First-principles data

| Formula | Symmetry | Case | Method | Remark | Surface energy per unit area [J m⁻²] |
|---|---|---|---|---|---|
| Cd2ZnSe3 | Imm2 | (1 3 0) facet | DFT (r2SCAN) | - | 0.49 |
| Nb4CrSi3 | I4/mcm | (101) surface, 10.9 Å film | DFT (r2SCAN) | - | 2.46 |
| Mg2PN3 | Cmc21 | (1 0 0) facet, Mg-terminated, with N beneath | DFT (r2SCAN) | - | 1.52 |
| Pt12Si5 | I4/m | (1 1 2) facet | DFT (r2SCAN) | - | 1.41 |
| Th3As4 | P4/nmm | (1 1 1) facet | DFT (r2SCAN) | - | 0.87 |
| LaLu15O16Se8 | Cm | (0 1 0) facet | DFT (r2SCAN) | - | 1.04 |
| Sc3MgAu4 | R-3m | (0001) surface | DFT (r2SCAN) | - | 1.17 |
| trigonal potassium hexafluorogermanate | - | (01-11) facet | DFT (r2SCAN) | - | 0.24 |
| trigonal cesium antimony bromide | - | (01-11) facet | DFT (r2SCAN) | - | 0.10 |
| Cd4Te3Se | Pmn21 | (1 0 0) facet | DFT (r2SCAN) | - | 0.25 |
| LaPt2Au3 | Imm2 | (1 0 0) facet | DFT (LDA) | - | 1.55 |
| barium cobalt vanadate | I41/acd | (1 0 1) facet, terminated by O (out of CoO2), with CoO (out of CoO2) and O beneath | r2SCAN+U | - | 0.77 |
| Ga2BN2P | Imm2 | (100) surface, 6.4 Å film | r2SCAN+rVV10 | - | 1.39 |
| NbPd | P4/mmm | (110) surface, 11.8 Å film | PET-MAD-S 1.6 (machine-learned potential) | - | 2.53 |
| α-magnesium sulfate | - | (1 1 0) facet, terminated by half a layer of Mg, with O beneath | DFT (r2SCAN) | - | 0.95 |
| Cs16Hg7BeI8Br24 | Cm | (1 0 0) facet | DFT (r2SCAN) | - | 0.09 |
| CrPd5As | P4/mmm | (0 0 1) facet, terminated by half a layer of As, with 2 Pd beneath | DFT (r2SCAN) | - | 1.21 |
| LaAu2Si2 | I4/mmm | (1 0 3) facet, Au-terminated, with Si beneath | DFT (r2SCAN) | - | 0.89 |
| GaAlO3 | Pna21 | (0 0 1) facet | DFT (r2SCAN) | may be polar | 1.78 |
| Hg3Se2F2 | I213 | (1 1 0) facet | r2SCAN+rVV10 | may be polar | 0.57 |
| Ba4Al5 | P63/mmc | (10-10) facet, Al-terminated, with half a layer of Ba and Ba2Al2 beneath | DFT (r2SCAN) | - | 0.53 |
| ScInS2 | R-3m | (10-110) facet, S-terminated, with ScIn beneath | DFT (r2SCAN) | - | 0.28 |
| Fe2MnGe | P4/mmm | (0 0 1) facet | DFT (r2SCAN) | - | 1.88 |
| Si2Se | Cmcm | (0 0 1) facet | DFT (r2SCAN) | - | 0.31 |